Formula & Symmetry & Method & Result \\
\hline
triclinic MgPt7(SO4)8 & P-1 & DFT (r2SCAN) & unit-cell volume 696.0 Å³; number of atoms in the cell 48 \\
orthorhombic TaW4N5 & Amm2 & r²SCAN+SOC & unit-cell volume 205.9 Å³; number of formula units Z 2 \\
tetragonal Ag5AlTe4 & P-42m & r²SCAN+rVV10 & unit-cell volume 267.0 Å³; number of formula units Z 1; volume per atom 26.70 Å³ \\
orthorhombic B3S4Cl & Cmc21 & DFT (r2SCAN) & unit-cell volume (Z = 4) 808.0 Å³ \\
hexagonal GeHgSeTe & P-6m2 & rVV10 & unit-cell volume (Z = 2) 282.5 Å³ \\
rhombohedral RbLi2Bi & R-3m & DFT (r2SCAN) & unit-cell volume (hexagonal axes) 380.2 Å³; number of atoms in the cell 12 \\
monoclinic GdSc22CrTe12Se24 & Pm & r²SCAN+rVV10 & unit-cell volume 1598 Å³; number of formula units Z 1 \\
rhombohedral Hf2N2ClBr & R3m & DFT (LDA) & unit-cell volume (hexagonal axes) 301.3 Å³; number of formula units Z 3 \\
tetragonal TaNiAl2 & P4/mmm & mBEEF & unit-cell volume (4 atoms) 55.22 Å³; volume per atom 13.80 Å³ \\
rhombohedral UB6O12 & R-3 & DFT (r2SCAN) & unit-cell volume (hexagonal axes) 863.6 Å³; number of formula units Z 3 \\
2H-tungsten diselenide & - & r²SCAN+rVV10 & unit-cell volume (6 atoms) 124.0 Å³ \\
hexagonal magnesium chloride (MgCl2) & P63mc & HSE06+D3(BJ) & unit-cell volume 128.4 Å³; number of atoms in the cell 6 \\
Ca2MgNAs & P4/mmm & DFT (r2SCAN) & unit-cell volume (5 atoms) 95.79 Å³ \\
monoclinic Sc3SeTeS & C2/c & DFT (PBEsol) & unit-cell volume 488.2 Å³; number of formula units Z 4 \\
tetragonal Fe4Pd5 & I4/mmm & DFT (r2SCAN) & unit-cell volume (18 atoms) 250.2 Å³ \\
orthorhombic Li2B & Cmcm & DFT (r2SCAN) & unit-cell volume (Z = 4) 162.7 Å³ \\